Computed values

YInGaSn in Pmmm | r²SCAN | small-sphere absorption in water over the 400–700 nm range: 11 μm²/μm³ | small-sphere absorption in water over the 700–1350 nm range: 3.4 μm²/μm³